Calculated properties

| crystal | space group | system | functional | tensile surface stress averaged over directions [N/m] |
|---|---|---|---|---|
| o-MAX AlMo₂TiC₂ | - | (10-10) facet, terminated by 0.5 Al (out of TiAl) over Mo (out of MoC), C (out of MoC), TiAl₀.₅ (out of TiAl) and MoC | DFT-r2SCAN | 1.3 |
| Hf2GaC | R-3m | (10-14) surface, ending in Hf over GaC | DFT-r2SCAN | 2.1 |
| wurtzite-stannite Cu2ZnGeS4 | Pmn21 | (120) surface, ending in CuS over ZnS and CuS | DFT-r2SCAN | -0.1 |
| Ir₄Si₅ | P2₁/m, No. 11 | (100) facet, terminated by Si over IrSi | DFT-r2SCAN | -0.2 |